* Ba2AlTaO6 (Fm-3m): r²SCAN+rVV10 (remark: doubtful) hole mass (harmonic mean over directions) 1.217 m_e
* orthorhombic Mg2Zn5O7 (magnesium zinc oxide) (Imm2, No. 44), ordered Imm2 structure with 29% unlike-atom pairs: PBEsol hole mass (harmonic mean over directions) 0.650 m_e
* rhombohedral LiLu2NbO6 (lithium lutetium niobium oxide) (R3, No. 146): r2SCAN (remark: doubtful) hole mass (harmonic mean over directions) 2.222 m_e
* C12H14Cl4N4O2Pt (P-1), at 6 GPa: r²SCAN+D3(BJ) (remark: doubtful) hole mass (harmonic mean over directions) 5.603 m_e